Simulation summary

hexagonal HfMgDyK3O6(0001) (P6_322); HSE06, as a correction to r2SCAN (remark: 4f levels left out); surface ionisation energy (IE) of the most stable crystal face calculated with HSE06: 1.84 eV; surface electron affinity (EA) from the HSE06 hybrid functional: -3.85 eV